Compound & Space group & Method & Result \\
\hline
lutetium indium selenide LuInSe$_2$ & R3m & DFT-PBEsol & unit cell volume (hexagonal axes, Z = 3) 316.0 Å³ \\
barite (BaSO$_4$) & - & revPBE+D3 & unit cell volume (24 atoms) 355.2 Å³ \\
lead mercury chromium oxide Pb$_7$HgCr$_8$O$_{32}$ & P1 & DFT-r2SCAN & unit cell volume 701.3 Å³; number of atoms in the cell 48; volume per atom 14.61 Å³ \\
mercury zinc sulfide HgZnS$_2$ & P3m1 & DFT (LDA) & unit cell volume 85.53 Å³; number of atoms in the cell 4 \\
rubidium ruthenium oxide RbRuO$_3$ & R-3 & DFT-r2SCAN & unit cell volume (hexagonal axes, 30 atoms) 471.6 Å³; volume per atom 15.72 Å³ \\
Ni$_5$Be intermetallic & P2/m & DFT-r2SCAN & unit cell volume 119.9 Å³; number of formula units Z 2; volume per atom 9.990 Å³ \\
niobium selenide Nb$_2$Se & P4/nmm & r2SCAN+D4 & unit cell volume (Z = 2) 115.4 Å³ \\
Fe$_4$CoAl$_5$ intermetallic & P4/mmm & N12 & unit cell volume (Z = 1) 113.5 Å³ \\
Li2CeSe2S & Cmmm, No. 65 & DFT-r2SCAN & unit cell volume (Z = 2) 287.2 Å³ \\
francium vanadium bromide Fr$_2$VBr$_6$ & I4/mmm & r2SCAN+U+rVV10 & unit cell volume (18 atoms) 614.5 Å³; volume per atom 34.14 Å³ \\
Pb$_3$SnSe$_3$Te & R3m & DFT-r2SCAN & unit cell volume (hexagonal axes, 24 atoms) 726.3 Å³ \\
rock-salt NpS & - & OFR2 & unit cell volume 165.3 Å³; number of formula units Z 4 \\